Simulation summary

r2SCAN run on SrAu4Al (Cmcm, No. 63) finished: plasma frequency = 4.95 eV, rms Fermi velocity = 8.25 ×10⁵ m/s, resistivity times mean free path = 17.3 ×10⁻¹⁶ Ω m², lowest plasma frequency = 3.95 eV, highest plasma frequency = 5.53 eV, resistivity times mean free path along best axis = 14.1 ×10⁻¹⁶ Ω m²
r2SCAN run on Ba3Pt7Au2 (R-3m, No. 166) finished: plasma frequency = 2.83 eV, rms Fermi velocity = 3.52 ×10⁵ m/s, resistivity times mean free path = 23.0 ×10⁻¹⁶ Ω m², lowest plasma frequency = 2.47 eV, highest plasma frequency = 2.99 eV, resistivity times mean free path along best axis = 21.5 ×10⁻¹⁶ Ω m²